First-principles data

As2BeGe2P2Zn (#1); r2SCAN; conventional cell volume: 158.8 Å³; number of atoms in the cell: 8
BaHgS4Sn (#40); r2SCAN+rVV10; unit cell volume: 781.5 Å³; number of atoms in the cell: 28; volume per atom: 27.91 Å³